Simulation summary

| crystal | symmetry | method | remark | net spin moment [μ_B/atom] |
|---|---|---|---|---|
| Ba3SnO5 | No. 108 | r²SCAN+rVV10 | - | 0.00 |
| Mg2SeS | No. 115 | r²SCAN | - | 0.00 |
| Rb2CuTaS4 | No. 70 | HSE06 | - | 0.00 |
| RbU2O6 | No. 46 | r²SCAN | - | 0.00 |
| Ca3SiN3 | R-3 | r²SCAN | - | 0.00 |
| MnVO(PO4) | No. 2 | r²SCAN+U | - | 0.00 |
| CuGaCl4 | No. 112 | optB86b-vdW | - | 0.00 |
| Ba2B6O11 | No. 6 | r²SCAN | - | 0.00 |
| KZnIr2O6 | No. 162 | r²SCAN | - | 0.30 |
| CsLa5Te8 | C2/m | r²SCAN+rVV10 | - | 0.00 |
| Cs2NaTbCl6 | No. 225 | r²SCAN+rVV10 | 4f moments left out | 0.00 |
| BaPd2Cd3 | No. 191 | r²SCAN | - | 0.00 |
| KSbTeO6 | No. 74 | r²SCAN | - | 0.00 |
| Li2BaHfGe2O8 | No. 147 | HSE06 | - | 0.00 |
| CeHg3Se2F6 | No. 164 | r²SCAN+D4 | - | 0.00 |
| Sr3Mg2Au2Te2 | R-3m | r²SCAN+rVV10 | - | 0.00 |